Computed values

CePtIn (P-62m) | r²SCAN | molar heat capacity at constant volume at 50 K 40.8 J/(mol K) | molar heat capacity at constant volume at 100 K 62.7 J/(mol K) | molar heat capacity at constant volume at 200 K 71.4 J/(mol K) | molar heat capacity at constant volume at 298 K 73.2 J/(mol K) | molar heat capacity at constant volume at 600 K 74.4 J/(mol K) | molar heat capacity at constant volume at 1000 K 74.7 J/(mol K)
Ac2MgGa7 (P-4m2) | r²SCAN | E_above_hull 11 meV per atom | cohesive energy Ec 3.40 eV atom⁻¹ | DOS at the Fermi level 0.28 per eV per atom | bare electronic specific heat coefficient γ 6.6 mJ/(mol K²) | density 7.30 g cm⁻³ | ΔEf with SOC -0.533 eV atom⁻¹
Co2RuSi2 (I4/mmm) | PBEsol+DMFT | electronic heat capacity coefficient 21.710 mJ/(mol K²)
Ti2MoGe (P4/mmm) | r²SCAN | E_above_hull 78 meV per atom | cohesive energy Ec 5.19 eV atom⁻¹ | DOS at the Fermi level 0.48 per eV per atom | bare electronic specific heat coefficient γ 4.56 mJ/(mol K²) | density 7.04 g cm⁻³